{"compound": "Ca2MgPt3Ge4", "space_group": "P-4m2", "method": "DFT-r2SCAN", "imaginary part of the dielectric constant due to interband transitions at 0.5 eV": 59, "imaginary part of the dielectric constant due to interband transitions at 0.75 eV": 37, "imaginary part of the dielectric constant due to interband transitions at 1 eV": 21, "imaginary part of the dielectric constant due to interband transitions at 1.25 eV": 18, "imaginary part of the dielectric constant due to interband transitions at 1.5 eV": 15, "imaginary part of the dielectric constant due to interband transitions at 2 eV": 10}
{"compound": "TiPt2S2Se4", "space_group": "Cm, no. 8", "method": "rev-vdW-DF2", "E_form [eV atom⁻¹]": -0.67}
{"compound": "Ba4Zn3Al", "space_group": "Pmm2, no. 25", "method": "DFT-r2SCAN", "bulk modulus B_0 [GPa]": 23}
{"compound": "I-42m Cu2HgSiTe4(110) on Pnma GeSe(100)", "method": "r2SCAN+rVV10 with HSE06 band edges", "band offset VBM(Cu2HgSiTe4) − VBM(GeSe) [eV]": 0.173, "band offset CBM(Cu2HgSiTe4) − CBM(GeSe) [eV]": -0.465}
{"compound": "BiAsS3", "space_group": "P21/c", "method": "r2SCAN+rVV10", "E_form [eV atom⁻¹]": -0.30}
{"compound": "Ba2MgH6", "space_group": "P-3m1, no. 164", "system": "300 K", "method": "DFT-r2SCAN", "median phonon mean free path for heat conduction [nm]": 50, "median velocity of the phonons responsible for heat conduction [km s⁻¹]": 2.5, "median phonon lifetime (heat-carrying modes) [ps]": 17}
{"compound": "Y3Mg3PtCuAg", "space_group": "P-6, no. 174", "method": "DFT-r2SCAN", "imaginary part of the dielectric constant due to interband transitions at 0.5 eV": 89, "imaginary part of the dielectric constant due to interband transitions at 0.75 eV": 58, "imaginary part of the dielectric constant due to interband transitions at 1 eV": 29, "imaginary part of the dielectric constant due to interband transitions at 1.25 eV": 23, "imaginary part of the dielectric constant due to interband transitions at 1.5 eV": 23, "imaginary part of the dielectric constant due to interband transitions at 2 eV": 15}
{"compound": "HfNbC", "space_group": "R3m, no. 160", "method": "DFT-PBEsol", "remark": "without LO-TO splitting", "highest phonon wavenumber at q = 0 (without LO–TO splitting) [cm^-1]": 643}
{"compound": "Sr2NbO3N", "space_group": "Cmcm, no. 63", "method": "r2SCAN shifted to the HSE06 gap", "refractive index for 589 nm light polarised parallel to the a-axis": 2.21, "b-axis refractive index at 589 nm": 2.46, "index of refraction for c-polarized light (589 nm)": 2.32}
{"compound": "MgBe4Se5", "space_group": "I-4, no. 82", "method": "r2SCAN+rVV10", "rigidity modulus [GPa]": 43, "Young's modulus (Y) [GPa]": 107}
{"compound": "Cs3MoBr6", "space_group": "P21/c, no. 14", "method": "r2SCAN+U+rVV10", "theoretical bandgap energy [eV]": 3.43}
{"compound": "Ta2FeB2", "space_group": "P4/mbm, no. 127", "method": "DFT-r2SCAN", "rigidity modulus [GPa]": 182, "Young's modulus (Y) [GPa]": 447}